- monoclinic Pd4Au3Zn2 [C2/m]: DFT (r2SCAN) 4d-projected electron count per Pd site in the occupied bands 9.5, occupied Pd 4d band center relative to the Fermi level -2.55 eV, 5d-projected electron count per Au site in the occupied bands 9.7, occupied Au 5d band center relative to the Fermi level -4.49 eV, 3d-projected electron count per Zn site in the occupied bands 10, occupied Zn 3d band center relative to the Fermi level -7.32 eV
- trigonal RbLiReCl6 [P-31c]: r2SCAN+rVV10 shifted to the HSE06 gap real part of the refractive index at 589 nm with the electric field perpendicular to c 1.82, nc(589 nm) 1.80